Calculated properties

crystal	space group	functional	remark	result
Cu3Ca2As4	Ibam	r2SCAN	-	unit cell volume 675.7 Å³; number of formula units Z 4
CuAgClBr	P3m1	PET-OMat-S (machine-learned potential)	-	conventional cell volume (4 atoms) 100.3 Å³
full-Heusler Pd2MnSb	-	MACE-MPA-0 (machine-learned potential)	-	volume of the unit cell (Z = 4) 271.8 Å³
CrTiAs	P-62m	PBEsol	-	unit cell volume 122.4 Å³; number of atoms in the cell 9; volume per atom 13.60 Å³
Nb2Ta4O15	Cm	PBEsol	-	unit cell volume 536.3 Å³; number of formula units Z 2; volume per atom 12.77 Å³
HAsTe3	R-3	PBE+D3(BJ)	-	cell volume (hexagonal axes) 678.5 Å³; number of atoms in the cell 30; volume per atom 22.62 Å³
Cu8PtNi	P4/m	HSE06	-	volume of the unit cell (Z = 1) 121.6 Å³
AlCrF6	Fm-3m	MACE-MPA-0 (machine-learned potential)	-	conventional cell volume 429.6 Å³; number of atoms in the cell 32
Al2AgTi	P-6m2	PBEsol	-	conventional cell volume 64.23 Å³; number of formula units Z 1
fluorite-type PtAl2	Fm-3m	LAK	-	cell volume 207.7 Å³; number of atoms in the cell 12
ThOS	P4/nmm	r2SCAN	-	conventional cell volume 107.1 Å³; number of formula units Z 2
antiperovskite Sr3PbO	Pm-3m	HSE06	-	conventional cell volume 138.9 Å³; number of atoms in the cell 5
HfW2O8	P-3m1	HSE06+D3	-	volume of the conventional unit cell (Z = 1) 183.1 Å³; volume per atom 16.64 Å³
Be4Li2NaKSbP3	Cm	r2SCAN	-	unit cell volume (24 atoms) 426.0 Å³
Bi2O2(TeO3)	Aem2	HSE06+D3	-	unit cell volume 1023 Å³; number of atoms in the cell 64
HgMn4SeTe4	I-4	PBEsol	not the ground state	cell volume V (20 atoms) 594.8 Å³; volume per atom 29.74 Å³
CdMg3AsSe2I	P1	r2SCAN	-	unit cell volume 233.5 Å³; number of formula units Z 1
Co5Sc	F-43m	r2SCAN	-	cell volume V (Z = 4) 300.5 Å³; volume per atom 12.52 Å³
Zr3Sr2O8	C2/m	PBEsol	-	conventional cell volume (Z = 2) 393.1 Å³
Mg2Hf2CuAgZn2	P-4m2	r2SCAN	-	cell volume 136.3 Å³; number of formula units Z 1
tiemannite (mercury selenide)	-	PBE+D4	-	unit cell volume (Z = 4) 238.3 Å³
GaPoI	R3m	r2SCAN+rVV10	-	volume of the unit cell (hexagonal axes) 327.5 Å³; number of atoms in the cell 9
BiNbK2O6	Fm-3m	vdW-DF3-opt1	-	unit cell volume (Z = 4) 544.3 Å³; volume per atom 13.61 Å³
Ba(BF4)2 (barium tetrafluoroborate)	C2/m	r2SCAN	-	unit cell volume 277.2 Å³; number of atoms in the cell 22; volume per atom 12.60 Å³